Simulation summary

r2SCAN meta-GGA gives interstitial Cl in Ta2V2C3 in C2/m a single-atom chlorine binding energy in the host of -2.47 eV, an excess volume of the cell with one added Cl atom over the pristine cell of 16.2 Å^3 and a difference in total cell magnetic moment (with minus without one interstitial Cl atom) of 0.00 μ_B.